Calculated properties

| Formula | Symmetry | System | Method | Remark | Result |
|---|---|---|---|---|---|
| wolframite InTaO4 | P2/c | at 300 K | DFT (r2SCAN) | - | median free path (heat carriers) 49 nm; median speed (heat carriers) 2.7 km/s; median lifetime (heat carriers) 17 ps |
| GeSc2Se | R-3m, rhombohedral | - | DFT (r2SCAN) | - | lattice constant a 3.874 Å; lattice constant c 19.30 Å; density 4.797 g/cm³; mean distance to the nearest neighbour 2.730 Å; shortest distance from Ge to its first shell of neighbours 2.703 Å; longest distance from Ge to its first shell of neighbours 2.703 Å |
| CuFeLa2O6 | P2_1/c, monoclinic | - | r²SCAN+U | - | site moments (Cu) -0.87 μB; site moments (Fe) 3.76 μB |
| ordered RbSbSe1.5S0.5 | P1, triclinic | Te on the Sb site, Wyckoff 1a (0.57, 0.44, 0.99), at the chemical potential limit that most favors the defect | r²SCAN+rVV10 with HSE06 band edges | - | formation energy with Fermi level at valence band top (charge +1) -0.51 eV; formation energy with Fermi level at valence band top (charge -1) 1.40 eV |
| K2C2 | I41/acd | - | r²SCAN shifted to the HSE06 gap | - | refractive index at long wavelengths 1.58; electronic permittivity 2.49; refractive index at 589 nm 1.61; birefringence at long wavelengths 0.084; birefringence at 589 nm 0.095; Abbe number 28 |
| KNbO2 | P6_3/mmc, hexagonal | temperature: 300 | Boltzmann equation in r²SCAN | - | mean lattice thermal conductivity at 300 K by the Boltzmann equation in r2SCAN 27.44 W/(m K); lattice thermal conductivity in r2SCAN at 300 K in the worst direction 10.09 W/(m K); ratio of the lattice thermal conductivity in r2SCAN at 300 K in the best direction to that in the worst 3.6; mean width of the phonons, as a share of their frequency, in r2SCAN at 300 K 0.7 %; share of the lattice thermal conductivity that is tunnelling between modes at 300 K by the Boltzmann equation in r2SCAN 0.35 % |
| CoMn4PdV6 | I4/mmm, tetragonal | - | DFT (r2SCAN) | doubtful | volume 13.5 Å³/atom |
| digallium tritelluride | Cc, monoclinic | - | r²SCANh | - | electronic permittivity 8.81; lowest optical vibration at Γ 41 cm⁻¹; highest vibration at Γ, with the longitudinal shift 245 cm⁻¹ |
| Pt9TiY2 | P4/mmm, tetragonal | - | DFT (r2SCAN) | - | calculated band gap with spin-orbit coupling 0.00 eV |
| Br3KLiTl | P2_1/m, monoclinic | - | r²SCAN+rVV10 | - | volume 33.9 Å³/atom |
| CaGa4S7 | Pmn2_1, orthorhombic | - | DFT (r2SCAN) | - | bulk over shear modulus 1.32; longitudinal sound speed 3.83 km/s; transverse sound speed 2.35 km/s; mean sound speed 2.59 km/s; Debye temperature 268 K; minimum lattice thermal conductivity 0.57 W/(m K) |
| Co2Ge2Si | P-3m1, trigonal | - | HISS | - | lowest optical phonon at the zone centre (negative if imaginary) 153.5 cm⁻¹ |
| Ag2CuSc3 | P4/mmm, tetragonal | - | DFT (r2SCAN) | - | states at the Fermi level per eV per atom of its element (Sc 3d) 0.86; states at the Fermi level per eV per atom of its element (Cu 3d) 0.11; states at the Fermi level per eV per atom of its element (Ag 4d) 0.060 |
| SnTe3Th | P2_1/m, monoclinic | - | r²SCAN+rVV10 shifted to the HSE06 gap | - | calculated onset above band gap 0.21 eV; onset of direct absorption at 10 per μm 1.74 eV; direct absorption at 589 nm 21 per μm; efficiency of an ideal solar cell 0.5 μm thick by direct absorption 27.3 % |
| O5Sr2Te | Cmcm, orthorhombic | - | DFT (r2SCAN) | - | electron density of states mass 0.60 m_e; effective density of conduction states at 300 K 1.2e+19 per cm³; distance to the next conduction band 0.66 eV; hole mass 6.0 m_e; hole density of states mass 12 m_e; effective density of valence states at 300 K 9.9e+20 per cm³ |
| 1T-PtS2 | P-3m1 | - | DFT (r2SCAN) | - | Frohlich binding (hole) 3 meV; Frohlich binding (electron) 2 meV |
| N12P6SZn4 | I-43m, cubic | As on the S site | r²SCAN with HSE06 band edges | - | transition level above valence band (+2/+1) 0.24 eV; transition level below conduction band (+2/+1) 5.58 eV; transition level above valence band (+1/0) 0.94 eV; transition level below conduction band (+1/0) 4.89 eV; transition level above valence band (0/-1) 1.73 eV; transition level below conduction band (0/-1) 4.10 eV |
| Ca2Ga3Zn | Cm, monoclinic | - | DFT (r2SCAN) | - | reflectance (450 nm) 60 %; reflectance (550 nm) 58 %; reflectance (633 nm) 53 %; reflectance (650 nm) 53 % |
| Al9Ni3Sc | R32, rhombohedral | - | DFT (r2SCAN) | - | electrons per atom (filled shells, Sc 3d) 2.0; band centre from the Fermi level (filled shells, Sc 3d) -1.91 eV; electrons per atom (filled shells, Ni 3d) 8.9; band centre from the Fermi level (filled shells, Ni 3d) -2.68 eV; electrons per atom (filled shells, Al 3p) 2.2; band centre from the Fermi level (filled shells, Al 3p) -3.68 eV |
| CaCuFTe | P4/nmm, tetragonal | - | DFT (r2SCAN) | - | density 5.52 g/cm³; energy above competing phases 49 meV/atom; cohesive energy 4.33 eV/atom |
| GaLaSn | Cmcm, orthorhombic | - | r²SCAN+rVV10 | - | density 6.44 g/cm³; energy above competing phases 285 meV/atom; cohesive energy 4.12 eV/atom; states at Fermi level 0.94 per eV per atom |
| Pm-3m ErMg(110) on R-3m Bi2Te2Se(0001) | - | - | r²SCAN+rVV10 | this method failed a lab check: work of separation | work of separation 1.56 J/m² |
| K2LaNpTe4 | P2/m, monoclinic | - | r²SCAN+rVV10 | - | magnetisation 0.15 T |
| BaSn5 | Immm | - | DFT (r2SCAN) | - | energy of formation -0.29 eV/atom |
| Cd4S5Sn | R-3m, rhombohedral | - | TPSS | doubtful: it includes the strain energy of another functional's geometry | energy of formation -0.53 eV/atom |
| cubic Al (100) covered by tetragonal Ni3P (110) | - | - | r²SCAN+rVV10 | - | work of separation 2.88 J/m²; shortest distance across 2.29 Å; contact potential 0.521 eV |
| Ca4MgAg | F-43m | - | DFT (r2SCAN) | - | mean Bader basin volume (Ca) 21.5 Å³; mean Bader basin volume (Mg) 56.5 Å³; mean Bader basin volume (Ag) 58.9 Å³ |
| Co4Ni3Pt(11-20) surface | R3m, rhombohedral | film 3.8 angstroms in thickness | DFT-PBEsol | - | largest spin moment on one atom 1.983 μB |
| NNiSe | P2_1/c, monoclinic | - | r²SCAN+rVV10 | - | colour CIELAB (L*) 73; colour CIELAB (a*) -1; colour CIELAB (b*) 12; colour CIELAB (C*) 12 |
| HfLaNi2Si2 | P-3m1, trigonal | - | DFT (r2SCAN) | - | field gradient Vzz (La) -9.03 ×10²¹ V/m²; field gradient's asymmetry (La) 0.00; quadrupole coupling size (La) 45.0 MHz; highest NQR line (La) 9.63 MHz; field gradient Vzz (Hf) 7.15 ×10²¹ V/m²; field gradient's asymmetry (Hf) 0.00 |
| GaInSe3 | Cc, monoclinic | - | hybrid DFT (HSE06) | - | calculated least direct gap 1.76 eV; calculated band gap with spin-orbit coupling 1.72 eV |
| lithium tetrafluoroaurate | C2/c, monoclinic | Li-on-Au antisite, at the chemical potential limit most favorable to the defect | r²SCAN with HSE06 band edges | - | formation energy with Fermi level at valence band top (charge -2) 8.23 eV |